r2SCAN+rVV10 predicts that FeCrBr$_{6}$ (Fdd2, #43) has a CBM spin splitting of 2.08 eV.